{"compound": "C5Pb4Si", "space_group": "R3m, #160", "method": "rev-vdW-DF2", "unit-cell volume (hexagonal axes, Z = 3) [Å³]": 536.5, "volume per atom [Å³]": 17.88}
{"compound": "AsCs2CuF6", "space_group": "P4/mmm, #123", "method": "SevenNet-0 (machine-learned potential)", "unit-cell volume [Å³]": 190.9, "number of atoms in the cell": 10}
{"compound": "As4BeGeMnSi", "space_group": "I-4, #82", "method": "PBEsol", "unit-cell volume (16 atoms) [Å³]": 332.0, "volume per atom [Å³]": 20.75}
{"compound": "Hf3TiRh2", "space_group": "P4mm", "method": "SCAN", "unit-cell volume [Å³]": 104.0, "number of formula units Z": 1}
{"compound": "NbP", "space_group": "I41md, #109", "method": "PBE", "unit-cell volume [Å³]": 128.3, "number of atoms in the cell": 8}
{"compound": "Ag2Al2Sr", "space_group": "P4/nmm, #129", "method": "PBEsol", "unit-cell volume [Å³]": 213.7, "number of atoms in the cell": 10}
{"compound": "Al2Au3Ca", "space_group": "P6/mmm, #191", "method": "PBEsol", "unit-cell volume [Å³]": 114.8, "number of atoms in the cell": 6}
{"compound": "Cr2WMoN4", "space_group": "P3m1", "method": "PET-OMat-S (machine-learned potential)", "unit-cell volume [Å³]": 148.7, "number of atoms in the cell": 16}
{"compound": "V6CO2", "space_group": "P-31m", "method": "PET-MAD-S 1.6 (machine-learned potential)", "unit-cell volume (Z = 1) [Å³]": 94.59}
{"compound": "CdHfTa", "space_group": "P4/nmm, #129", "method": "HSE06", "unit-cell volume (Z = 2) [Å³]": 123.5}
{"compound": "Ni3Au3Sn2", "space_group": "Pmm2", "method": "optB88-vdW", "unit-cell volume (Z = 1) [Å³]": 132.2}
{"compound": "AgGaHg2S2Se2", "space_group": "P1, #1", "method": "PET-OMAD-S (machine-learned potential)", "unit-cell volume [Å³]": 395.0, "number of formula units Z": 2}